* tetragonal LaSi₂TaO₈ in I4̄m2: PET-OMAD-S (machine-learned potential) bulk modulus 192 GPa
* TiVN2 in Fd-3m: PBEsol bulk modulus 323 GPa
* cubic Co₄Ca₃P₄ in I4̄3m: r²SCAN bulk modulus 124 GPa
* tetragonal VRuHfSi₂ in I4̄m2: PBEsol bulk modulus 174 GPa